* RbK2AlP2 (Ibam): r2SCAN+rVV10 band centre from the valence band top (filled shells, P 3p) -1.49 eV
* Mg3BeN2O (P4/mmm): MS1 electron effective mass 0.26 m_e
* tetragonal NiCoSi4 (#123): DFT (r2SCAN) formation energy -0.4 eV/atom
* orthorhombic Sn4Cu4Dy3 (#71): DFT (r2SCAN) wavelength (dip in reflectance) 610 nm, reflectance (dip in reflectance) 45 %